DFT results

## monoclinic Na2PbO3 (sodium metaplumbate) (C2/m, No. 12)
GGA-PBE results
volume per atom: 13.7 Å3/atom

## cubic HI3K4 (Pm-3m, No. 221)
GGA-PBEsol results
direction-averaged optical dielectric constant: 2.923
n_avg (long-wavelength limit, mean over directions): 1.710
refractive index difference n_e − n_o: 0.000

## BaSrNb2O6 (P4/mmm)
MS2 results
D(E) averaged from about 0.4 eV below to about 0.4 eV above E_F: 0.247 states/eV per atom

## KInCr2F6 (I422)
r²SCAN+U results
volume per atom: 15.0 Å3/atom

## hafnium tin carbide MAX phase
GGA-PBEsol results
mass per unit volume: 11.95 g cm⁻³
total density of states (TDOS) at E_F: 0.39 per eV per atom
lab value: density = 11.8 g/cm³ (theoretical density from lattice parameters)

## trigonal Cl6Mg3Tl2 (P-3m1, No. 164)
r²SCAN+rVV10, from the optical spectrum results
plasma frequency of the Drude term: 3.46 eV

## monoclinic Ni2Tb2Th (C2/m, No. 12), H_i
BEEF-vdW results
remark: 4f moments left out
binding energy of a single interstitial H atom: 0.87 eV
volume occupied by a single inserted H atom: 4.2 Å³
total magnetic moment of the cell with one extra H atom relative to the pristine cell: 0.00 Bohr magnetons

## monoclinic BiLa3O6 (Pm, No. 6)
r²SCAN results
mass per unit volume: 7.36 g cm⁻³
E_compound − E_competing phases: 27 meV per atom
atomization energy per atom: 6.18 eV atom⁻¹